DFT results

orthorhombic perovskite calcium zirconium oxide, F_O, site 8d at 0.2 0.56 0.7 | r2SCAN with HSE06 band edges (remark: further charges may be stable) | trap level E_t − E_v (0/+): 5.37 eV | donor ionization energy (0/+): 0.27 eV
triclinic CdCON2H4Cl2 (P-1, no. 2), In_Cd | DD-RSH-CAM | trap level E_t − E_v (-/+): 4.95 eV | trap depth E_c − E_t (-/+): 2.41 eV
cubic Al5Bi3O12 (Ia-3d, no. 230), Bi_i | HSE | trap level E_t − E_v (+/3+): 2.81 eV | trap depth E_c − E_t (+/3+): 1.56 eV | trap level E_t − E_v (-/+): 2.85 eV | trap depth E_c − E_t (-/+): 1.51 eV
rhombohedral barium bismuth oxide (R-3, no. 148), Cl_O | DD-RSH-CAM | trap level E_t − E_v (-/+): 0.72 eV | trap depth E_c − E_t (-/+): 0.22 eV
hexagonal ErPrH2Cl4 (P-6m2, no. 187), Cl_i | r2SCAN+rVV10 with HSE06 band edges (remark: 4f levels left out) | trap level E_t − E_v (-/+): 2.54 eV | trap depth E_c − E_t (-/+): 2.46 eV
sillenite-type Bi12GeO20, vanadium substituting for germanium | r2SCAN with HSE06 band edges (remark: further charges may be stable) | trap level E_t − E_v (0/+): 3.04 eV
monoclinic As2SeS2 (P21/c, no. 14), F_Se | HSE | trap level E_t − E_v (0/+): 1.10 eV | donor ionization energy (0/+): 0.69 eV | acceptor ionization energy (-/0): 1.38 eV | trap depth E_c − E_t (-/0): 0.41 eV
monoclinic BeAs2 (C2/c, no. 15), Ge_As, site 8f at 0.24 0.31 0.25 | r2SCAN with HSE06 band edges | acceptor ionization energy (-/0): 0.03 eV | trap depth E_c − E_t (-/0): 0.98 eV